Compound; Space group; System; Method; Remark; Result
BaLa5Zn4; No. 123; -; DFT (r2SCAN); metallic, and in good metals electrons carry most of the heat; "ratio of bulk to shear moduli (K/G) 1.92; compressional wave velocity 2.92 km s⁻¹; sound velocity v_T (shear mode) 1.62 km s⁻¹; average elastic wave velocity v_m 1.80 km s⁻¹; Debye temperature θ_D 171 K; minimum phonon thermal conductivity 0.35 W m-1 K-1"
Na2SiAsP; No. 46; -; PBEsol+D3; -; theoretical electronic band gap 0.68 eV
LaMgPd4Sb2; No. 166; -; DFT (r2SCAN); -; "spectral width of the hyperbolic regime 0.00 eV; mean interband ε″ (800–2500 nm) 28"
AgBi2PtO6; No. 146; -; DFT (r2SCAN); -; "real part of the dielectric function at 633 nm 6.9; optical dielectric constant (imaginary part, 633 nm) 4.0"
La2AsBi; No. 166; -; optB88-vdW; -; wavenumber of the lowest-lying optical phonon at the Brillouin zone centre (negative if imaginary) 90.83 cm^-1
K6Zn3F14; No. 143; -; DFT (r2SCAN); -; atomic volume 17.6 Å3/atom
CuGa3As2Te2; No. 115; -; DFT (r2SCAN); -; "fixed-lattice dE_VBM/dT at 300 K 0.01 meV/K; ZPR_v at fixed lattice constants 6 meV; VB edge energy shift ΔE_v at 300 K excluding lattice expansion 8 meV"
AlSb; F-43m; Sb vacancy; r²SCAN+rVV10 with HSE06 band edges; further charges may be stable; "(+1/0) CTL above the VBM 0.70 eV; (+1/0) CTL below the CBM 1.06 eV; (0/-1) CTL above the VBM 0.81 eV; (0/-1) CTL below the CBM 0.96 eV; (-1/-2) CTL above the VBM 1.00 eV; (-1/-2) CTL below the CBM 0.76 eV"
ordered Ta3Ga0.5Al0.5; No. 148; -; DFT (r2SCAN); -; "spectral reflectance R(λ) at 450 nm 53 %; spectral reflectance R(λ) at 550 nm 58 %; spectral reflectance R(λ) at 633 nm 57 %; spectral reflectance R(λ) at 650 nm 57 %"
Pb2PaMoO6; No. 12; -; hybrid DFT (HSE06); -; largest absolute integrated magnetization in any Mo atomic sphere 1.71 μB
Cs6AuBr3F2; No. 12; -; r²SCAN+rVV10; -; "average QTAIM charge of Cs 0.84 e; average QTAIM charge of Au -0.76 e; average QTAIM charge of Br -0.82 e; average QTAIM charge of F -0.89 e"
ordered YTe0.25Se0.25S0.5; No. 10; -; DFT (r2SCAN); -; "absorption cross section per particle volume (C_abs/V) for a small sphere immersed in water, 400 to 700 nm 36 μm²/μm³; absorption cross section per particle volume (C_abs/V) for a small sphere immersed in water, 700 to 1350 nm 7.1 μm²/μm³"
Bi4SnTe7; No. 164; -; r²SCAN + spin-orbit coupling; The undoped crystal's own electrons and holes change the coefficient by 10 μV/K or more up to 10¹⁹ per cm³ at 300 K, up to 10²⁰ at 600 K and up to 10²⁰ at 900 K, and the second set's often at heavier doping and lower temperature too. Those values, of which some even have their sign reversed, hang on the gap, and on giving electrons and holes the same relaxation time. r2SCAN usually makes a gap too narrow. HSE06 gives these bands a gap of 0.06 eV; "undoped conductivity σ divided by scattering time τ at 300 K 1.3 ×10¹⁸ per Ω m s; undoped conductivity σ divided by scattering time τ at 600 K 3.9 ×10¹⁸ per Ω m s; undoped conductivity σ divided by scattering time τ at 900 K 6.8 ×10¹⁸ per Ω m s"
C4O2Se4; P21/c; -; r²SCAN+D4; -; electron effective mass m* 2.35 m0
ordered CdS0.25Se0.5Te0.25; No. 115; -1% [001] uniaxial strain; PBE0-1/3; -; theoretical minimum direct band gap 2.622 eV
Zn4SSe2Te; I-42m; -; DFT (r2SCAN); -; "wavenumber of the lowest-lying optical phonon at the Brillouin zone centre (negative if imaginary) 70.57 cm^-1; orientationally averaged electronic relative permittivity ε_r,∞ 6.586; mean long-wavelength refractive index 2.566"
YAl3N4; No. 8; point defect Mg_{Al}; r²SCAN, against HSE06's band edges; -; "donor ionization energy ΔE_D from the conduction band edge 2.80 eV; acceptor level position above E_v 0.91 eV; deepest defect energy level (above the VBM or below the CBM, whichever is closer) 0.91 eV"
BiAlO3; No. 62; -; hybrid DFT (HSE06); -; theoretical electronic band gap 3.47 eV
Ta4ZnGaC2; P-6m2; -; DFT (r2SCAN); -; atomic volume 14.2 Å3/atom
Cs2AgNbS4; No. 70; conduction-band electrons; HSE06 + spin-orbit coupling; -; highest power factor normalised by the relaxation time at 300 K 9.4 ×10¹⁰ W/(m K² s)
pyrite-type PtP2; No. 205; -; DFT (r2SCAN); -; "pressure derivative of the highest mode frequency 3.2 cm-1/GPa; mode Grüneisen parameter of the highest-frequency phonon 1.20; minimum phonon Gruneisen parameter with a low-frequency cutoff of 50 cm-1 0.76; volumetric elastic modulus 192 GPa"
(10-10) BaLa2Se3 surface; No. 164; thickness t = 7.5 Å; HSE12; doubtful: it includes the strain energy of another functional's geometry; surface formation energy 1.09 J m⁻²
Hf6ZrNb; No. 38; -; DFT (r2SCAN); -; "spectral width of the hyperbolic regime 0.00 eV; mean interband ε″ (800–2500 nm) 51"
Mo3S5Se; No. 146; in the Sn3S5Se lattice; hybrid DFT (HSE06); -; theoretical minimum direct band gap 1.328 eV
alpha-SnO; P4/nmm; Li on Sn's site; hybrid DFT (HSE06); -; (0/-1) CTL above the VBM 0.11 eV
CsAg2MnCl6; No. 2; -; hybrid DFT (HSE06); -; theoretical electronic band gap 0.09 eV
Rb3TaBr2F6; No. 12; -; DFT (r2SCAN); -; ΔE(VB1–VB2) 0.16 eV
K3PuNb2O9; No. 164; -; DFT (r2SCAN); -; magnitude of the spin contribution to the plutonium magnetic moment in the presence of SOC 2.48 μB
C16H11Cl7CoN3; P-1; -; r²SCAN+rVV10; -; "3d orbital population per Co atom (occupied states) 7.4; VBM-referenced center of mass of the occupied Co 3d partial DOS -1.34 eV; 2p orbital population per C atom (occupied states) 2.7; VBM-referenced center of mass of the occupied C 2p partial DOS -5.40 eV; 2p orbital population per N atom (occupied states) 3.4; VBM-referenced center of mass of the occupied N 2p partial DOS -5.40 eV"
Sc4Rh2Au; No. 166; -; DFT (r2SCAN); -; "average QTAIM charge of Sc 1.52 e; average QTAIM charge of Rh -2.21 e; average QTAIM charge of Au -1.69 e"
(310) In3AsS3 surface; No. 8; -; r²SCAN+rVV10; -; surface formation energy 0.60 J m⁻²
Li2MoO3(TeO3); P21/c; -; DFT (r2SCAN); -; theoretical electronic band gap 3.36 eV